Simulation summary

Calculations on rhombohedral NaMg4Sb3 in R-3m with PET-MAD-S 1.6+D3(BJ) (machine-learned potential) yield a lowest optical phonon at the zone centre (negative if imaginary) of 57.69 cm⁻¹, a mean lattice thermal conductivity at 300 K of 2.485 W/(m K), a lattice thermal conductivity across the c axis at 300 K of 3.125 W/(m K), a lattice thermal conductivity along the c axis at 300 K of 1.204 W/(m K) and a mean lattice thermal conductivity at 300 K with a single isotope of each element of 2.499 W/(m K).